First-principles data

Crystal & Symmetry & Functional & Result \\
\hline
orthorhombic LiNdTi₂O₆ & No. 26 & r²SCAN+rVV10 & cell volume 222.6 Å³; number of formula units Z 2; volume per atom 11.13 Å³ \\
tetragonal TiNbC & No. 109 & GGA-PBEsol & cell volume 319.3 Å³; number of atoms in the cell 24; volume per atom 13.31 Å³ \\
YBS3 & C2/m & r²SCAN & cell volume 364.2 Å³; number of atoms in the cell 20; volume per atom 18.21 Å³ \\
tetragonal MgYAgAu & No. 139 & HSE & cell volume 335.6 Å³; number of atoms in the cell 16 \\
triclinic TmSc₃O₆ & No. 2 & r²SCAN & cell volume (20 atoms) 248.8 Å³; volume per atom 12.44 Å³ \\
tetragonal HfVO₄ & No. 113 & GGA-PBEsol & cell volume (12 atoms) 132.0 Å³ \\
orthorhombic Y₂ScRhAl₃Si₂ & No. 38 & r²SCAN & cell volume 333.2 Å³; number of formula units Z 2 \\
monoclinic Cu₅FeRh₆O₁₃ & No. 4 & r²SCAN+U & cell volume 577.0 Å³; number of atoms in the cell 50 \\
tetragonal Na₂ZnGe₂Se₆ & No. 140 & revPBE+D3 & cell volume (Z = 4) 1063 Å³; volume per atom 24.16 Å³ \\
orthorhombic Cu₂HgSiO₄ & No. 31 & GGA-PBEsol & cell volume 190.6 Å³; number of atoms in the cell 16 \\
orthorhombic Y₂RhGe & No. 38 & GGA-PBEsol & cell volume 172.0 Å³; number of formula units Z 2 \\
tetragonal NaPdH₂ & No. 123 & r²SCAN & cell volume 43.16 Å³; number of atoms in the cell 4 \\